DFT results

Ca$_3$Ni$_2$P$_3$ in Cmcm by DFT-r2SCAN -> volume of the unit cell 591.7 Å³, number of formula units Z 4
In$_4$AlN$_5$ in R3m by PET-OMAD-S (machine-learned potential) -> unit-cell volume (hexagonal axes) 434.7 Å³, number of formula units Z 3
Sr4NbSb3O14 in Cm by DFT-PBEsol -> conventional cell volume 617.0 Å³, number of formula units Z 2
ScBiTe in P4/nmm by DFT-r2SCAN -> volume of the unit cell 164.5 Å³, number of formula units Z 2, volume per atom 27.41 Å³
CsHgSb in Cmcm by r²SCAN+rVV10 -> conventional cell volume (Z = 4) 523.1 Å³, volume per atom 43.59 Å³
AuSH in P$\bar{1}$ by r²SCAN+D3(BJ) -> unit cell volume (6 atoms) 113.8 Å³, volume per atom 18.96 Å³
bismuth oxyselenide in I4/mmm by DFT-r2SCAN -> unit-cell volume 186.1 Å³, number of formula units Z 2, volume per atom 18.61 Å³
BaPb$_7$Si$_4$O$_{16}$ in Pm by MACE-MPA-0 (machine-learned potential) -> unit cell volume (Z = 1) 461.8 Å³, volume per atom 16.49 Å³
Sm2O2(CO3) in Pbcn by DFT-r2SCAN -> unit cell volume (32 atoms) 418.9 Å³, volume per atom 13.09 Å³
Pr$_8$Si$_4$O$_{17}$N$_2$ in P1 by DFT-r2SCAN -> unit cell volume (Z = 1) 451.7 Å³
Na2TaNbO6 in P4mm by DFT-PBE -> unit-cell volume 126.8 Å³, number of formula units Z 1, volume per atom 12.68 Å³
YAl$_4$GaN$_6$ in P3m1 by PET-OMAD-S (machine-learned potential) -> unit cell volume (12 atoms) 140.6 Å³